At the r²SCAN + SOC level, conduction electrons in Ca2As (No. 139) (remark: The undoped crystal's own electrons and holes change the coefficient by 10 μV/K or more up to 10²⁰ per cm³ at 300 K, up to 10²⁰ at 600 K and up to 10²¹ at 900 K, and the second set's often at heavier doping and lower temperature too. Those values hang on the overlap, and on giving electrons and holes the same relaxation time. r2SCAN can close a real gap. HSE06 gives these bands a gap of 0.39 eV) shows a Seebeck coefficient at 600 K and a carrier concentration of 1e+18 cm⁻³ of -25 μV/K, a Seebeck coefficient at 600 K and a carrier concentration of 1e+19 cm⁻³ of -26 μV/K, a Seebeck coefficient at 600 K and a carrier concentration of 1e+20 cm⁻³ of -38 μV/K and a Seebeck coefficient at 600 K and a carrier concentration of 1e+21 cm⁻³ of -49 μV/K.